Simulation summary

LaIn2GaI6 (space group R3) was studied in r2SCAN+rVV10, where its field gradient Vzz (La) equals 1.21 ×10²¹ V/m², its field gradient's asymmetry (La) equals 0.00, its quadrupole coupling size (La) equals 6.00 MHz, its highest NQR line (La) equals 1.29 MHz, its field gradient Vzz (Ga) equals 0.74 ×10²¹ V/m² and its field gradient's asymmetry (Ga) equals 0.00.
the cesium lithium vanadium selenide Cs₂LiVSe₄ (space group No. 70) was studied in r2SCAN+rVV10, where its energy of formation equals -1.3 eV per atom.
A (011̄2)-oriented surface of calcium palladium fluoride CaPdF₆ (space group No. 148) (outermost layer F, subsurface 2 F) was studied in r2SCAN, where its filled surface states above valence top equals 0.31 eV and its tensile surface stress averaged over directions equals 0.3 N/m.
Within HSE06, the cesium lead oxide Cs₂PbO₂ (space group No. 2) is found to have a net moment of 0.0 μB per atom.